Computed values

CoPS (space group Pmn21) by GGA-PBEsol => conventional cell volume 78.25 Å³, number of formula units Z 2
Ca4MgTe3S2 (space group Imm2) by SevenNet-0 (machine-learned potential) => unit cell volume (20 atoms) 562.8 Å³
intermetallic Zr2Ga (space group I4/mcm, No. 140) by LAK => volume of the unit cell 255.6 Å³, number of formula units Z 4, volume per atom 21.30 Å³
cesium lithium vanadium oxide (Cs2LiVO4) (space group Cmc21, No. 36) by r²SCAN => cell volume (Z = 4) 605.1 Å³, volume per atom 18.91 Å³
β-Ti3Au (space group Pm-3n, No. 223) by HSEsol => cell volume (8 atoms) 127.9 Å³
Ba3Zr2S7 (space group P42/mnm) by optB88-vdW => unit cell volume 1286 Å³, number of formula units Z 4
TaGeAs (space group P4/nmm) by r2SCAN+rVV10 => unit cell volume (Z = 2) 100.7 Å³, volume per atom 16.78 Å³
hafnium selenide (HfSe5) (space group Cmcm, No. 63) by vdW-DF3-opt2 => volume of the conventional unit cell 616.1 Å³, number of formula units Z 4, volume per atom 25.67 Å³
intermetallic GdTiFe11 (space group Imm2, No. 44) by PBE+U => cell volume (Z = 2) 340.6 Å³, volume per atom 13.10 Å³
ordered Hf0.25Zr0.75O2 (space group P-4m2, No. 115) by PET-MAD-S 1.6 (machine-learned potential) => unit cell volume 135.0 Å³, number of atoms in the cell 12
sodium hafnium nitride (NaHf2N3) (space group P-3m1, No. 164) by r²SCAN => unit cell volume (Z = 1) 75.48 Å³, volume per atom 12.58 Å³
MnCd2Bi3S6 (space group C2/m) by MACE-MPA-0 (machine-learned potential) (remark: not the ground state) => cell volume V (24 atoms) 616.2 Å³